DFT results

HSE run on eitelite Na2MgC2O6, B dopant on a C site (B_C), 1 in 8 finished: computed widest gap near the Fermi level = 4.953 eV, computed gap between filled and empty levels = 1.637 eV, net spin moment of the cell = 1 μB, largest spin moment on one atom = 0.295 μB
HSE run on Al2 As3 In2 P1 (space group #115), Ge dopant on a P site (Ge_P), 1 in 4 finished: computed widest gap near the Fermi level = 1.054 eV, computed gap between filled and empty levels = 0.000 eV, largest spin moment on one atom = 0.214 μB
DFT-LDA run on rubidium aluminum sulfide RbAlS2 (space group #5), neutral S self-interstitial (S_i), 32-atom cell finished: computed widest gap near the Fermi level = 2.878 eV, computed gap between filled and empty levels = 2.878 eV
r2SCAN+D4+SOC run on Se1 Te1 Zn2 (space group #156), neutral antisite Te on the Se sublattice (Te_Se), 36-atom cell finished: computed widest gap near the Fermi level = 0.815 eV, computed gap between filled and empty levels = 0.815 eV [lab value: undoped ZnSe0.5Te0.5 (alloy, F-43m): band gap 2.3 eV]
DFT-LDA run on gallium aluminum nitride GaAl4N5 (space group #8) finished: computed widest gap near the Fermi level = 3.198 eV, computed gap between filled and empty levels = 3.198 eV
HSE run on Cs2AuBi intermetallic (space group #63), Te dopant on a Bi site (Te_Bi), 1 in 8 (remark: doubtful: the moment doesn't fit the electron count, so bands are partly filled on this k-mesh) finished: computed widest gap near the Fermi level = 0.789 eV, computed gap between filled and empty levels = 0.000 eV, net spin moment of the cell = 0.750 μB, largest spin moment on one atom = 0.078 μB
vdW-DF run on Cs2SiH6 (space group Fm-3m), neutral H interstitial, 36-atom cell finished: computed widest gap near the Fermi level = 2.180 eV, computed gap between filled and empty levels = 0.211 eV
HSE run on Pb2STe (space group P-1), Sn substituting for Pb (next to 4 S and 2 Te), 1 in 16 finished: computed widest gap near the Fermi level = 0.957 eV, computed gap between filled and empty levels = 0.957 eV
DD-r2SCANH+SOC run on M-type lutetium tantalate, Ag dopant on a Lu site (Ag_Lu), 12.5% Ag finished: computed widest gap near the Fermi level = 4.030 eV, computed gap between filled and empty levels = 2.239 eV
HLE17 run on Br2 Hf1 I2 (space group #13), neutral vacancy on the Hf sublattice (V_Hf), 30-atom cell finished: computed widest gap near the Fermi level = 0.915 eV, computed gap between filled and empty levels = 0.915 eV
r²SCAN run on zinc aluminum oxide ZnAl4O7 (space group #15), neutral vacancy on the O sublattice (V_O) (site 1 of 4), 48-atom cell finished: computed widest gap near the Fermi level = 2.923 eV, computed gap between filled and empty levels = 2.923 eV
vdW-DF3-opt2 run on Hf1 In2 O7 Si1 (space group #8), Ge dopant on an In site (Ge_In), 1 in 6 finished: computed widest gap near the Fermi level = 2.630 eV, computed gap between filled and empty levels = 0.000 eV